SrSnP (P4/nmm) | r²SCAN | conventional cell volume 172.2 Å³ | number of formula units Z 2
In$_4$B$_3$As$_7$ (R3m, rhombohedral) | r²SCAN | conventional cell volume (hexagonal axes) 923.8 Å³ | number of atoms in the cell 42
ThCu$_2$Si$_2$ (P4/nmm, tetragonal) | r²SCAN | conventional cell volume 165.7 Å³ | number of formula units Z 2
RbGdSe$_2$ (P6$_3$/mmc, hexagonal) | r2SCAN+rVV10 | conventional cell volume 245.8 Å³ | number of atoms in the cell 8 | volume per atom 30.73 Å³